Computed values

PBEsol predicts that Cs2Pd2PtSe4 in Fmmm has a volume of the conventional unit cell of 1022 Å³, a number of atoms in the cell of 36 and a volume per atom of 28.40 Å³.
PET-OMAD-S (machine-learned potential) gives Ag2MgGeTe4 in I-42m a volume of the conventional unit cell of 500.1 Å³, a number of formula units Z of 2 and a volume per atom of 31.25 Å³.
optB86b-vdW gives LuAl in Pm-3m a volume of the conventional unit cell of 42.39 Å³ and a number of formula units Z of 1.
r2SCAN predicts that W3Al2 in P4/mbm has a volume of the conventional unit cell (Z = 2) of 151.2 Å³.
optB88-vdW gives TbInO3 in P63cm a volume of the conventional unit cell (Z = 6) of 431.1 Å³.
r2SCAN gives TiNiPt2Ga2 in Amm2 a volume of the conventional unit cell of 170.9 Å³ and a number of atoms in the cell of 12.
PBEsol gives double perovskite TiLa2MgO6 a volume of the conventional unit cell of 241.8 Å³ and a number of atoms in the cell of 20.
PBEsol predicts that CaIrPtSi2 in P4/nmm has a volume of the conventional unit cell of 167.8 Å³ and a number of formula units Z of 2.